First-principles data

r²SCAN+rVV10 predicts that Fd-3m Bi2Ru2O7(100) on Fm-3m TaN(100) has a work of separation of 2.68 J/m^2, a minimum distance across the interface d_min of 1.77 Å and a ΔΦ (Bi₂Ru₂O₇ relative to TaN) of 1.78 eV.
r²SCAN+rVV10 gives PbSe(100) on a CuGaO₂(011̄2) substrate a work of separation of 0.670 J/m^2, a minimum distance across the interface d_min of 2.79 Å and an interface dipole (ID) of -0.547 eV.
r²SCAN+rVV10 gives Ag(110) on a RbN₃(100) substrate, coincidence cell 3 (remark: this method failed a lab check: work of separation) a work of separation of 0.426 J/m^2.
r²SCAN+rVV10 predicts that the interface between Fe(110) and GaPO₄(011̄2) (remark: this method failed a lab check: a work of adhesion's change between two substrates) has a work of separation of 1.78 J/m^2, an adhesion work (no more than twice the surface energy of the metal) of 1.78 J/m^2 and a θ_c of 112 deg.
r²SCAN+rVV10 predicts that Hf₃Si₂(110) on a TiN(100) substrate has a work of separation of 3.09 J/m^2, a minimum distance across the interface d_min of 2.10 Å and a ΔΦ (Hf₃Si₂ relative to TiN) of 1.36 eV.
r²SCAN+rVV10 gives Zr(0001) on a Co₂AlSi₂(0001) substrate, coincidence cell 3 a work of separation of 3.97 J/m^2, a minimum distance across the interface d_min of 2.54 Å and a ΔΦ (Zr relative to Co₂AlSi₂) of -0.848 eV.
r²SCAN+rVV10 predicts that Co₂Si(101) on a SrCuAs(112̄0) substrate (remark: this method failed a lab check: work of separation) has a work of separation of 2.30 J/m^2.
r²SCAN+rVV10 predicts that PbSe(100) on a BeO(101̄0) substrate has a work of separation of 0.750 J/m^2, a minimum distance across the interface d_min of 2.52 Å and an interface dipole (ID) of -0.164 eV.
r²SCAN+rVV10 gives P-4m2 InGaSb2(100) [zincblende (110)] on P63/mmc InGaO3(10-12) a work of separation of 0.94 J/m^2, a minimum distance across the interface d_min of 1.88 Å and an interface dipole (ID) of -1.06 eV.
r²SCAN+rVV10 predicts that Ta₂C(011̄1) on a VN(100) substrate has a work of separation of 2.95 J/m^2, a minimum distance across the interface d_min of 2.10 Å and a ΔΦ (Ta₂C relative to VN) of 0.720 eV.
r²SCAN+rVV10 predicts that Y₂SiO₅(101̄) on a BeS(111)B substrate has a work of separation of 1.75 J/m^2, a minimum distance across the interface d_min of 1.55 Å and an interface dipole (ID) of -2.86 eV.
r²SCAN+rVV10 gives RbF(100) on a PbTi₃O₇(001) substrate a work of separation of 1.00 J/m^2, a minimum distance across the interface d_min of 1.91 Å and an interface dipole (ID) of -2.39 eV.
r²SCAN+rVV10 predicts that the interface between AgMg(110) and Zr-terminated Zr₂SnC(0001) has a work of separation of 2.75 J/m^2, an adhesion work (no more than twice the surface energy of the metal) of 2.18 J/m^2, a θ_c of 0 deg and an interface distance d_int of 2.56 Å.
r²SCAN+rVV10 gives AlGaAs₂(112) [zincblende (110)] on a LaRhO₃(100) substrate, coincidence cell 3 a work of separation of 2.12 J/m^2, a minimum distance across the interface d_min of 1.88 Å and an interface dipole (ID) of 0.856 eV.
r²SCAN+rVV10 predicts that AlInN₂(010) [wurtzite (10-10)] on a BaCu₂Se₂(100) substrate has a work of separation of 1.87 J/m^2, a minimum distance across the interface d_min of 1.85 Å and an interface dipole (ID) of -0.422 eV.
r²SCAN+rVV10 gives GeAsSe(001) on a SrSb₂O₆(101̄2) substrate a work of separation of 0.39 J/m^2, a minimum distance across the interface d_min of 2.80 Å and an interface dipole (ID) of -0.95 eV.
r²SCAN+rVV10 predicts that Fm-3m YP(100) on Fm-3m HoTe(100) has a work of separation of 0.631 J/m^2, a minimum distance across the interface d_min of 2.72 Å and a ΔΦ (YP relative to HoTe) of 0.723 eV.
r²SCAN+rVV10 gives trigonal La₂O₃(0001) on a RbTbS₂(0001) substrate a work of separation of 0.271 J/m^2, a minimum distance across the interface d_min of 3.17 Å and an interface dipole (ID) of 0.696 eV.
r²SCAN+rVV10 predicts that GaAs(110) on a KBr(110) substrate has a work of separation of 0.25 J/m^2, a minimum distance across the interface d_min of 2.50 Å and an interface dipole (ID) of 1.21 eV.
r²SCAN+rVV10 predicts that the interface between Fe(110) and YF₃(001) (remark: this method failed a lab check: a work of adhesion's change between two substrates) has a work of separation of 0.87 J/m^2, an adhesion work (no more than twice the surface energy of the metal) of 0.87 J/m^2 and a θ_c of 134 deg.
r²SCAN+rVV10 predicts that ZnO(101̄0) on a SrCaSn(100) substrate has a work of separation of 1.65 J/m^2, a minimum distance across the interface d_min of 2.26 Å and an interface dipole (ID) of 1.93 eV.
r²SCAN+rVV10 predicts that SrF₂(111) on a tetragonal HfO₂(101) substrate has a work of separation of 1.09 J/m^2, a minimum distance across the interface d_min of 2.09 Å and an interface dipole (ID) of -1.31 eV.
r²SCAN+rVV10 predicts that ScAl₃N₄(010) [wurtzite (11-20)] on a MgBr₂(0001) substrate has a work of separation of 0.27 J/m^2, a minimum distance across the interface d_min of 2.97 Å and an interface dipole (ID) of 0.25 eV.
r²SCAN+rVV10 predicts that MoN(101̄0) on a LuMg(100) substrate has a work of separation of 3.54 J/m^2, a minimum distance across the interface d_min of 2.19 Å and a ΔΦ (MoN relative to LuMg) of 1.00 eV.